{"formula": "La4Ni8CuAgSb6", "sg": "I-42m", "xc": "PBEsol+DMFT", "electronic heat capacity coefficient γ [mJ/(mol K²)]": 33.54}
{"formula": "BaVF6", "sg": "R-3m", "case": "(11-20) facet, 7.4 Å thick film", "xc": "PBEsol+DMFT", "electronic heat capacity coefficient γ [mJ/(mol K²)]": 165.68}
{"formula": "1T-VSe2", "sg": "P-3m1", "case": "ε_biax = +1.6% in the (0001) plane, all other strains zero", "xc": "PBEsol+DMFT", "electronic heat capacity coefficient γ [mJ/(mol K²)]": 14.577}
{"formula": "Mo3Al4", "sg": "I4/mmm", "xc": "PBEsol+DMFT", "electronic heat capacity coefficient γ [mJ/(mol K²)]": 12.628}